First-principles data

When AlW$_2$Nb (#123) (ordered P4/mmm structure with 67% unlike-atom pairs) is calculated with RPA@r2SCAN, the energy relative to the I4/mmm order is -59.81 meV/atom.